Computed values

r²SCAN predicts that ordered In0.6Al0.4Sb in Imm2, No. 44 (remark: without LO-TO splitting) has a top optical phonon of 305 cm-1.

r²SCAN predicts that CoHfScZn in P4mm, No. 99 (AFM stacking of FM (001) layers) has a density of states within about 0.4 eV of the Fermi level of 0.541 states/eV per atom.

r²SCAN predicts that AuCu2Sr2 in C2/m, No. 12 has an absorption of a small sphere in water (400 to 700 nm) of 31 μm²/μm³ and an absorption of a small sphere in water (700 to 1350 nm) of 7.7 μm²/μm³.

r²SCAN with HSE06 band edges predicts that antisite Ge on the As sublattice (Ge_As) in As2BeGe in I-42d, No. 122 has a transition level above valence band (0/-1) of 0.24 eV and a transition level below conduction band (0/-1) of 1.06 eV.

r²SCAN gives Ni4Y3Zn2 in Amm2, No. 38 a volume of 17.1 Å³/atom.

SevenNet-l3i5 (machine-learned potential) predicts that Ca3Hf2O9Pb in P-3m1, No. 164 has a lowest optical phonon at the zone centre (negative if imaginary) of -194.6 cm⁻¹.

r²SCAN predicts that FORu in P4_2/m, No. 84 has an electron mass (in the ab plane) of 7.9 m_e and an electron mass (along c) of 12 m_e.

r²SCAN with HSE06 band edges predicts that F incorporated on the O sublattice (F_O) in ZWP in Pbcn, No. 60 (on the 8d position, fractional coordinates 0.03, 0.17, 0.42) (remark: further charges may be stable) has an emission width at 300 K (hole capture at charge 0) of 0.80 eV.

r²SCAN predicts that GePd2Pt8 in C2/m, No. 12 has a states at Fermi level with spin-orbit coupling of 1.03 per eV per atom.

r²SCAN gives Ge2Ni4Si2Zr3 in Immm, No. 71 a volume of 14.5 Å³/atom.

PET-MAD-S 1.6 (machine-learned potential) gives Al2GeSi in Cm (remark: doubtful: the cell is unstable against strain in DFT) a bulk modulus of 81 GPa.

r²SCAN+rVV10 shifted to the HSE06 gap predicts that La3ScS6 in P21/m has a calculated onset above band gap of 0.60 eV, an onset of direct absorption at 10 per μm of 3.40 eV, a direct absorption at 589 nm of 0.048 per μm and an efficiency of an ideal solar cell 0.5 μm thick by direct absorption of 10.4 %.

r²SCAN predicts that Cu2La3Pt7 in R-3m, No. 166 has a states at the Fermi level per eV per atom of its element (La 5d) of 0.58, a states at the Fermi level per eV per atom of its element (La 4f) of 0.077, a states at the Fermi level per eV per atom of its element (Pt 5d) of 0.28 and a states at the Fermi level per eV per atom of its element (Cu 3d) of 0.12.

r²SCAN+rVV10 predicts that C15H15FN2O3 in P-1, No. 2 has an energy above hull of 196 meV/atom, a cohesive energy of 5.01 eV/atom and a density of 1.49 g/cm³.

r²SCAN with HSE06 band edges predicts that an Au-site vacancy (V_Au) in AuCuIn2S4 in Fmm2, No. 42 has a transition level above valence band (0/-1) of 0.16 eV and a transition level below conduction band (0/-1) of 1.59 eV.

EAM (force field) predicts that Mo4NiTi5 in P4/mmm, No. 123 (remark: without LO-TO splitting) has a top optical phonon of 260 cm-1.